First-principles data

MgTiZr2C (P4/mmm), on the lattice of MgScZr2C; PBEsol; ab-plane electron-phonon resistivity at 300 K 38.44 micro-ohm cm; phonon-induced electrical resistivity in the c direction at 300 K 37.81 micro-ohm cm; electron-phonon coupling constant λ 0.335; electronic mean free path ℓ at 300 K 4.416 nm
SrPtAs (P-6m2); PBEsol (remark: doubtful); ab-plane electron-phonon resistivity at 300 K 25.07 micro-ohm cm; phonon-induced electrical resistivity in the c direction at 300 K 184.0 micro-ohm cm; electron-phonon coupling constant λ 0.694
TiCu2Ge (P4/mmm); r2SCAN; ab-plane electron-phonon resistivity at 300 K 21.91 micro-ohm cm; phonon-induced electrical resistivity in the c direction at 300 K 31.70 micro-ohm cm; electron-phonon coupling constant λ 0.368; electronic mean free path ℓ at 300 K 5.493 nm
Sc3LaAl8 (P3m1); r2SCAN; ab-plane electron-phonon resistivity at 300 K 32.88 micro-ohm cm; phonon-induced electrical resistivity in the c direction at 300 K 30.12 micro-ohm cm; electron-phonon coupling constant λ 0.335; electronic mean free path ℓ at 300 K 6.290 nm